Calculated properties

Q: What does MACE-MPA-0 (machine-learned potential) give for orthorhombic VTaTi₂O₈ (No. 44)?
A: The unit cell volume (24 atoms) is 267.5 Å³ and the volume per atom is 11.15 Å³.